First-principles data

When CeHf3O8 (P-1) is calculated with DFT (r2SCAN), the total spin moment per formula unit is 0.00 μB.
When cubic ScTiFe$_{4}$ (F$\bar{4}$3m) is calculated with DFT (r2SCAN) (remark: doubtful), the total magnetic moment is 6.81 μB/formula unit.